Q: What does r²SCAN give for Hf1 O7 Si2 Sn1 [C2, #5] (remark: signs depend on the cell's orientation)?
A: The piezoelectric strain coefficient (d34) is 0.8 pC/N and the piezoelectric strain coefficient (d36) is -3.0 pC/N.

Q: What does r2SCAN+U and HSE06 give for Cu1 Ni1 O12 V4 [C2, #5] (remark: signs depend on the cell's orientation)?
A: The piezoelectric strain coefficient (d14) is -1.2 pC/N, the piezoelectric strain coefficient (d16) is -0.2 pC/N, the piezoelectric strain coefficient (d21) is -0.8 pC/N, the piezoelectric strain coefficient (d22) is 1.1 pC/N, the piezoelectric strain coefficient (d23) is 0.4 pC/N and the piezoelectric strain coefficient (d25) is -0.6 pC/N.

Task: estimate the r2SCAN and HSE06 result for ordered Ba0.5Sr0.5CuO2 [Amm2, #38] (remark: signs depend on the cell's orientation).
Answer: piezoelectric strain coefficient (d15) 2.5 pC/N, piezoelectric strain coefficient (d24) -31.0 pC/N, piezoelectric strain coefficient (d31) -0.8 pC/N, piezoelectric strain coefficient (d32) 2.0 pC/N and piezoelectric strain coefficient (d33) -1.3 pC/N

Task: estimate the r2SCAN and PBEsol+U result for stannite-type Cu2CoSiS4 (remark: signs depend on the cell's orientation).
Answer: piezoelectric strain coefficient (d14) 4.1 pC/N and piezoelectric strain coefficient (d36) -0.1 pC/N

Task: estimate the r2SCAN+U and HSE06 result for FeIn2AlO6 [R3] (remark: signs depend on the cell's orientation).
Answer: piezoelectric strain coefficient (d11) 0.6 pC/N, piezoelectric strain coefficient (d14) -0.5 pC/N, piezoelectric strain coefficient (d15) -6.4 pC/N, piezoelectric strain coefficient (d22) -0.9 pC/N, piezoelectric strain coefficient (d31) 0.5 pC/N and piezoelectric strain coefficient (d33) -9.0 pC/N

Q: What does r2SCAN+rVV10 and r2SCAN give for Bi1 Ga1 S5 Sr2 [Cmc21, #36] (remark: signs depend on the cell's orientation)?
A: The piezoelectric strain coefficient (d15) is 7.9 pC/N, the piezoelectric strain coefficient (d24) is 2.4 pC/N, the piezoelectric strain coefficient (d31) is 0.6 pC/N, the piezoelectric strain coefficient (d32) is 8.9 pC/N and the piezoelectric strain coefficient (d33) is -7.9 pC/N.

Q: What does r2SCAN+rVV10 and r2SCAN give for Mg1 Te3 Zn2 [Cc, #9] (remark: signs depend on the cell's orientation)?
A: The piezoelectric strain coefficient (d11) is 0.5 pC/N, the piezoelectric strain coefficient (d12) is -0.5 pC/N, the piezoelectric strain coefficient (d13) is 0.0 pC/N, the piezoelectric strain coefficient (d15) is 0.0 pC/N, the piezoelectric strain coefficient (d24) is 0.3 pC/N and the piezoelectric strain coefficient (d26) is -0.6 pC/N.

Task: estimate the r²SCAN result for Bi1 Ca2 Nb1 O6 [Cmc21, #36] (remark: signs depend on the cell's orientation).
Answer: piezoelectric strain coefficient (d15) -3.7 pC/N, piezoelectric strain coefficient (d24) -11.2 pC/N, piezoelectric strain coefficient (d31) -0.5 pC/N, piezoelectric strain coefficient (d32) 6.9 pC/N and piezoelectric strain coefficient (d33) -1.4 pC/N

Q: What does r²SCAN give for As2 Mg2 Zn1 [P3m1, #156] (remark: signs depend on the cell's orientation)?
A: The piezoelectric strain coefficient (d15) is -34.0 pC/N, the piezoelectric strain coefficient (d22) is 4.2 pC/N, the piezoelectric strain coefficient (d31) is 6.4 pC/N and the piezoelectric strain coefficient (d33) is -19.8 pC/N.

Task: estimate the r2SCAN+U+rVV10 and HSE06 result for NH4VO(PO4)·H2O [P21, #4] (remark: signs depend on the cell's orientation).
Answer: piezoelectric strain coefficient (d14) -0.6 pC/N, piezoelectric strain coefficient (d16) 19.0 pC/N, piezoelectric strain coefficient (d21) 2.3 pC/N, piezoelectric strain coefficient (d22) 1.9 pC/N, piezoelectric strain coefficient (d23) -0.4 pC/N and piezoelectric strain coefficient (d25) -1.3 pC/N

Task: estimate the r²SCAN result for 10H-SiC [P3m1] (remark: signs depend on the cell's orientation).
Answer: piezoelectric strain coefficient (d15) 0.1 pC/N, piezoelectric strain coefficient (d22) 0.0 pC/N, piezoelectric strain coefficient (d31) 0.0 pC/N and piezoelectric strain coefficient (d33) 0.1 pC/N

Task: estimate the r²SCAN result for Rb3VO(CO3)(O2)2 [Cm] (remark: signs depend on the cell's orientation).
Answer: piezoelectric strain coefficient (d11) -0.5 pC/N, piezoelectric strain coefficient (d12) -5.4 pC/N, piezoelectric strain coefficient (d13) 5.5 pC/N, piezoelectric strain coefficient (d15) 8.8 pC/N, piezoelectric strain coefficient (d24) -4.4 pC/N and piezoelectric strain coefficient (d26) -18.6 pC/N

Q: What does r²SCAN give for B3 Ca5 F1 O9 [Cm, #8] (remark: signs depend on the cell's orientation)?
A: The piezoelectric strain coefficient (d11) is 1.8 pC/N, the piezoelectric strain coefficient (d12) is 1.8 pC/N, the piezoelectric strain coefficient (d13) is -1.6 pC/N, the piezoelectric strain coefficient (d15) is 8.6 pC/N, the piezoelectric strain coefficient (d24) is 9.5 pC/N and the piezoelectric strain coefficient (d26) is 5.4 pC/N.

Task: estimate the r2SCAN+U and HSE06 result for huntite-type erbium ferroborate [R32, #155] (remark: signs depend on the cell's orientation).
Answer: piezoelectric strain coefficient (d11) -7.3 pC/N and piezoelectric strain coefficient (d14) 14.8 pC/N

Task: estimate the r²SCAN result for ordered Mg0.5Cd0.5S [P3m1, #156] (remark: signs depend on the cell's orientation).
Answer: piezoelectric strain coefficient (d15) 11.5 pC/N, piezoelectric strain coefficient (d22) -1.3 pC/N, piezoelectric strain coefficient (d31) 4.9 pC/N and piezoelectric strain coefficient (d33) -9.7 pC/N

Task: estimate the r2SCAN+U and PBEsol+U result for Ba5Mo2O10 [Cc] (remark: signs depend on the cell's orientation).
Answer: piezoelectric strain coefficient (d11) 9.8 pC/N, piezoelectric strain coefficient (d12) 2.5 pC/N, piezoelectric strain coefficient (d13) -7.6 pC/N, piezoelectric strain coefficient (d15) 13.4 pC/N, piezoelectric strain coefficient (d24) 11.6 pC/N and piezoelectric strain coefficient (d26) -12.9 pC/N